hexagonal Li₂O₂ (#194), point defect N_O
functional: r2SCAN with HSE06 band edges
unpaired electrons (charge +1): 0.00
unpaired electrons (charge 0): 1
unpaired electrons (charge -1): 0.00

La₆In₂N (#225)
functional: DFT-HSE06
computed band gap: 0.00 eV

CeNiNpO6 (P-31c)
functional: r2SCAN+U
field gradient Vzz (Ni): -0.73 ×10²¹ V/m²
field gradient's asymmetry (Ni): 0.00
quadrupole coupling size (Ni): 2.86 MHz
highest NQR line (Ni): 1.43 MHz
field gradient Vzz (O): -3.60 ×10²¹ V/m²
field gradient's asymmetry (O): 0.04

Li₂PuGeSe₄ (#10)
functional: DFT-r2SCAN
energy of formation: -1.17 eV per atom

SrAuZn₂Ga (#44)
functional: DFT-r2SCAN
unscreened plasma energy of free electrons: 5.61 eV
least unscreened plasma energy over polarisations: 5.44 eV
lowest plasmon: 11.37 eV
plasmonic quality −ε1/ε2 at 633 nm: 0.83
sunlight absorbed by an opaque piece: 29 %
daylight through a 10 nm film: 27 %

TiTe3 (P21/m)
functional: r2SCAN+rVV10
mean interband ε2 from 800 to 2500 nm: 17

AgMnCl₅ (#9)
functional: r2SCAN+U+rVV10
mean spins within spheres (Ag): 0.40 μB
mean spins within spheres (Mn): 3.70 μB

Sr3Y2Si3 (Cmce)
functional: DFT-r2SCAN
computed band gap: 0.00 eV

alpha-quartz SiO2 (P3221), Mg on Si's site next to Mg on Si's site
functional: DFT-HSE06
remark: Mg_Si–Mg_Si(-4) may not be converged; Mg_Si–Mg_Si can rearrange into a lower defect
binding energy (positive if they attract) (Mg_Si(-2) + Mg_Si(-2) → Mg_Si–Mg_Si(-4)): -2.75 eV

Pd₁₂Cu₆Te (#148)
functional: DFT-r2SCAN
computed band gap: 0.00 eV

TlBiTe2 (P63/mmc), (0001) surface
functional: r2SCAN+rVV10
surface ionization energy: 4.35 eV

Tb4MgIr (F-43m)
functional: DFT-r2SCAN
reflectance (450 nm): 57 %
reflectance (550 nm): 56 %
reflectance (633 nm): 53 %
reflectance (650 nm): 54 %

Na₂Cu(NO₃)₄ (#14)
functional: DFT-HSE06
sizes of the largest moments within atomic spheres (Cu): 0.75 μB

ordered W₀.₇₅Mo₀.₂₅ (#129), (100) face, slab thickness = 9.4 Å
functional: DFT-r2SCAN
mean distance to the nearest neighbour: 2.648 Å
distance between the film's outermost nuclei: 7.614 Å
shortest distance between two atoms: 2.608 Å

orthorhombic Hf₃AlN(001)/hexagonal MoSe₂(0001) stack
functional: r2SCAN+rVV10
shortest distance across: 2.66 Å
interface dipole: -1.09 eV

TaSnS₂Se₂ (#12)
functional: r2SCAN+rVV10
density of states within about 0.4 eV of the Fermi level: 0.304 states/eV per atom

Rb₃Bi₃USe₈ (#166)
functional: r2SCAN+rVV10
energy above hull: 4 meV/atom
cohesive energy: 3.55 eV/atom
density: 5.81 g/cm³
formation energy with spin-orbit coupling: -0.976 eV/atom

cubic YH₂(110)/orthorhombic PtSi(101) stack
functional: r2SCAN+rVV10
work of separation: 2.10 J/m²
shortest distance across: 1.70 Å
contact potential: -3.30 eV

Tl2InTaS5 (I4/mmm)
functional: DFT-r2SCAN
density: 5.42 g/cm³
energy above competing phases: 141 meV/atom
cohesive energy: 3.96 eV/atom

Ba₂ZrWO₆ (#139)
functional: r2SCAN+U
energy above hull: 32 meV/atom
density: 7.51 g/cm³

t-HfO₂, (102) face
functional: DFT-r2SCAN
surface energy: 1.29 J/m²

RbHgAuSe₂ (#13)
functional: r2SCAN+rVV10 shifted to the HSE06 gap
refractive index at 589 nm (at 26° from a): 2.63
refractive index at 589 nm (along b): 2.70
refractive index at 589 nm (at 44° from c): 2.88

La₆GeSb₂Te₃ (#12)
functional: r2SCAN+rVV10
shear modulus: 32.8 GPa
Young's modulus: 82.9 GPa
Poisson ratio: 0.26
density: 6.29 g/cm³
hydrostatic bulk modulus: 58.6 GPa
universal anisotropy index: 1.8

NbPtS₂Se₂ (#6), at 3 gigapascals
functional: r2SCAN+D3(BJ)
density of states within about 0.2 eV of the Fermi level: 0.459 states/eV per atom

Li₆V₂O₇ (#2)
functional: DFT-r2SCAN
net moment: 0.00 μB per atom

Pnma PdSi(101) on P-31c Ti3O(0001)
functional: r2SCAN+rVV10
work of separation: 4.01 J/m²
shortest distance across: 2.51 Å
contact potential: 0.173 eV

CaSc2Ni9 (R-3m)
functional: DFT-r2SCAN
resistivity times mean free path along worst axis: 21.2 ×10⁻¹⁶ Ω m²
spin polarisation of current: 1 %

Co₂RuAl₄ (#160)
functional: r2SCAN+rVV10
volume: 13.5 Å³ per atom

langasite-type Sr₃Ga₃NbSi₂O₁₄
functional: DFT-r2SCAN
highest phonon frequency: 1037 cm-1
highest longitudinal phonon frequency at gamma: 1034 cm-1
mean phonon frequency: 396 cm-1
Debye temperature of the mean phonon frequency: 759 K
widest phonon gap: 66 cm-1
zero point energy: 73.6 meV/atom

BaAg₂Te₂ (#62), point defect S_Te (site 2 of 2), 1 of 16 replaced
functional: DFT-HSE06
computed widest gap near the Fermi level: 1.377 eV
computed gap between filled and empty levels: 1.377 eV

YGaO₃ (#15)
functional: DFT-r2SCAN
mean on site force constant (Y): 236 N/m
mean on site force constant (Ga): 358 N/m
mean on site force constant (O): 213 N/m

W2GaC (R3m), on the lattice of V2GaC
functional: DFT-r2SCAN
mean distance to the nearest neighbour: 2.211 Å
mean distance from the W site to its 3 nearest neighbours: 2.085 Å